Computed values

We ran DFT (PBEsol) on K2NiCl4 (I4/mmm) and found that its total spin moment is 0.21 μB/formula unit.
When Ba2NiHfO6 (P-3m1) is calculated with r²SCAN+U, the total spin moment is 0.00 μB/formula unit.
We ran PBE+D3 on C14 LaOs2 and found that its total spin moment is 0.00 μB/formula unit.
We ran DFT (r2SCAN) on MgZn7Pd2O10 (P-4m2) and found that its total spin moment is 0.00 μB/formula unit.
We ran r²SCAN+U on CsCr(CO3)2 (R-3) (remark: the magnetic order is undecided) and found that its total spin moment is 3.0 μB/formula unit.
We ran DFT (r2SCAN) on Cr2HfVN4 (R3m) (remark: doubtful; another spin order may be lower) and found that its total spin moment is 7.30 μB/formula unit.
When Sc13Sn2 (P-1) is calculated with DFT (r2SCAN), the total spin moment is 0.00 μB/formula unit.
We ran optB86b-vdW on β-Nb3Br8 and found that its total spin moment is 0.00 μB/formula unit.